orthorhombic MnTiSb₂O₈ (#65)
functional: r²SCAN+U
abs(CQ) for Ti: 38.5 MHz
position of the highest-frequency peak in the titanium NQR spectrum: 8.25 MHz
electric field gradient Vzz at Sb: 10.8 ×10²¹ V/m²
asymmetry parameter η of the Sb EFG tensor: 0.66
abs(CQ) for Sb: 141 MHz
position of the highest-frequency peak in the antimony NQR spectrum: 39.5 MHz

sodalite-type Sr₄Al₆O₁₂Te
functional: r²SCAN
abs(CQ) for Al: 4.99 MHz
position of the highest-frequency peak in the aluminum NQR spectrum: 1.50 MHz
electric field gradient Vzz at O: 2.23 ×10²¹ V/m²
asymmetry parameter η of the O EFG tensor: 0.73
abs(CQ) for O: 1.38 MHz
position of the highest-frequency peak in the oxygen NQR spectrum: 0.383 MHz